Computed values

| Crystal | Theory | Slope of the stacking-fault energy [mJ/m² per at.%] | Stacking-fault energy of the pure metal [mJ/m²] | Volume added per dissolved atom [Å³] |
|---|---|---|---|---|
| Fe in Cu | DFT-r2SCAN | 0.822 | 51.1 | 1.30 |